According to DFT-PBE, monoclinic As$_{7}$Fe$_{3}$NiSb (Pm) (remark: another spin order may be lower) has a magnetic moment of 0.92 μB per formula unit. According to WC, RuGaF6 (R-3) has a magnetic moment per formula unit of 1.00 μB. According to r2SCAN+rVV10, tetragonal Br$_{2}$Cl$_{4}$K$_{2}$Zr (P4/mnc) has a total magnetic moment per formula unit of 0.00 μB. At the r2SCAN+U level, triclinic O$_{9}$V$_{8}$ (P$\bar{1}$) shows a total magnetic moment per formula unit of 0.00 μB. At the r2SCAN+U level, monoclinic Mo$_{2}$O$_{11}$P$_{3}$ (C2) shows a total spin moment per formula unit of 0.00 μB. According to DFT-r2SCAN, cubic OsTcZr$_{2}$ (Fm$\bar{3}$m) has a magnetic moment of 0.00 μB per formula unit. According to DFT-r2SCAN, tetragonal Co$_{3}$FeGa$_{4}$ (P4/mmm) has a total magnetic moment of 0.00 μB per formula unit. At the r2SCAN+rVV10 level, tetragonal F$_{2}$IIn$_{2}$ (I4/mmm) shows a total magnetization per formula unit of 0.00 μB. At the r2SCAN+rVV10 level, tetragonal Bi$_{5}$K$_{2}$Na$_{13}$ (I4/mmm) shows a total spin moment of 0.00 μB per formula unit. At the r2SCAN+rVV10 level, Li2PbPuCl8 (P-1) shows a total magnetic moment of 4.00 μB per formula unit. According to r2SCAN+U, monoclinic IO$_{8}$P$_{2}$Pu (C2/m) has a net magnetic moment of 0.00 μB/formula unit. According to DFT-r2SCAN, CaRh4Ge6 (I-42m) has a magnetic moment of 0.00 μB per formula unit. According to DFT-r2SCAN, orthorhombic B$_{6}$FeLaV (Imm2) has a total spin moment per formula unit of 1.83 μB. According to DFT-r2SCAN, monoclinic CrF$_{2}$NaO (C2/c) has a total magnetic moment of 0.00 μB per formula unit. According to DFT-HSE06, monoclinic Ga$_{9}$Mn$_{3}$Y (C2/m) (remark: another spin order may be lower) has a magnetic moment of 9.23 μB per formula unit. At the WC level, orthorhombic FeIrMnSn (Pmmm) (remark: another spin order may be lower) shows a magnetic moment of 5.55 μB/formula unit. At the PBEsol+SOC level, tetragonal Pd$_{2}$Si$_{2}$Tm (I4/mmm) (remark: other calculations of this phase find no net moment) shows a total spin moment per formula unit of 1.22 μB. According to r2SCAN+rVV10, tetragonal LiAlCl4 (lithium aluminum chloride) (I-4) has a total magnetization per formula unit of 0.00 μB. At the DFT-r2SCAN level, monoclinic NiSZr$_{2}$ (P2$_{1}$/m) (remark: the magnetic order is undecided) shows a magnetic moment per formula unit of 0.39 μB. According to DFT-r2SCAN, monoclinic AlF$_{5}$Sn (C2/c) has a total magnetic moment of 0.00 μB per formula unit. At the r2SCAN+rVV10 level, orthorhombic AgAlMgS$_{3}$ (C222$_{1}$) shows a total magnetic moment of 0.00 μB per formula unit. According to DFT (LDA), rhombohedral Ni$_{4}$Ta (R$\bar{3}$m) (remark: another spin order may be lower) has a total magnetic moment per formula unit of 1.41 μB. At the r2SCAN+rVV10 level, monoclinic La$_{6}$P$_{5}$ (C2/m) (remark: the magnetic order is undecided) shows a magnetic moment of 1.06 μB/formula unit. At the r2SCAN+U+rVV10 level, Mn2Ge3O8 (P63/mmc) shows a total spin moment per formula unit of 0.00 μB.